proustite silver thioarsenite
functional: r2SCAN+rVV10
unit-cell volume (hexagonal axes): 876.5 Å³
number of atoms in the cell: 42

trigonal Nb2TiGeC4 (space group P3m1)
functional: PBEsol
unit cell volume (8 atoms): 105.1 Å³

monoclinic Ti4TaSiGe6 (space group P2)
functional: PET-OMat-S (machine-learned potential)
cell volume V: 193.7 Å³
number of formula units Z: 1
volume per atom: 16.14 Å³

tetragonal Ti4CN3 (space group P4/mmm)
functional: PBEsol
conventional cell volume (8 atoms): 75.58 Å³

Si3GeSn2 (space group F222)
functional: MACE-MPA-0 (machine-learned potential)
volume of the conventional unit cell: 486.7 Å³
number of formula units Z: 4

monoclinic Sc2Zr2O7 (space group C2/m)
functional: rigid-ion Morse (force field)
conventional cell volume: 331.2 Å³
number of atoms in the cell: 22

hexagonal MgMoN2 (space group P63/mmc)
functional: AM05
volume of the unit cell (Z = 2): 77.32 Å³

tetragonal Mn2GaSb (space group P4/nmm)
functional: r2SCAN
conventional cell volume: 174.6 Å³
number of atoms in the cell: 8
volume per atom: 21.82 Å³

D88 pentatitanium trisilicide
functional: PET-OMATPES (a learned potential that was trained on r2SCAN), at its own relaxed structure and not DFT's
unit cell volume: 245.3 Å³
number of formula units Z: 2

Mg2FeRh5B2 (space group P4/mbm)
functional: r2SCAN
unit-cell volume (Z = 2): 252.8 Å³

orthorhombic Pb2HfTiO6 (space group Amm2)
functional: MACE-MPA-0 (machine-learned potential)
unit-cell volume: 279.0 Å³
number of atoms in the cell: 20

hexagonal AgIn3 (space group P-6m2)
functional: LDA
volume of the unit cell: 86.78 Å³
number of atoms in the cell: 4

TaW5 (space group Cmmm)
functional: PBE
unit cell volume (12 atoms): 196.9 Å³

LiCr2F6 (space group P-31c)
functional: PBE
unit cell volume: 202.7 Å³
number of formula units Z: 2
volume per atom: 11.26 Å³

trigonal BaAlSiH (space group P3m1)
functional: r2SCAN
unit cell volume: 84.88 Å³
number of formula units Z: 1
volume per atom: 21.22 Å³

tetragonal MgAl2O4 (magnesium aluminate) (space group I-42m)
functional: r2SCAN
conventional cell volume: 166.9 Å³
number of atoms in the cell: 14